First-principles data

Rb2Gd4Cu4S9 (space group #12) | r²SCAN | Curie Weiss temperature -16 K
manganite (MnO(OH)) | r2SCAN+U | Curie Weiss temperature -152 K
Ba3Ti4O9 (space group #5) | r2SCAN+U | Curie Weiss temperature 48 K
C16H32CoN2O16P4 (space group #2) | r2SCAN+rVV10 | Curie Weiss temperature -0.25 K
Ti6Nb5Pd (space group #71) | r²SCAN (remark: The state that began with all its spins parallel has lost its moments, and lies 1.5 meV per spin above this order in r2SCAN, which is far less than parallel spins do in the model. So its spins don't follow the model, and none of these values can be relied on) | Curie Weiss temperature -28 K | magnon bandwidth 117 meV | fastest magnon speed 24 km/s
V3OF7 (space group #20) | r2SCAN+U | Curie Weiss temperature 570 K
LiMn4O8 (space group #19) | r2SCAN+U | Curie Weiss temperature 32 K
Ba2ZnRhO6 (space group Fm-3m) | r²SCAN | Curie Weiss temperature -203 K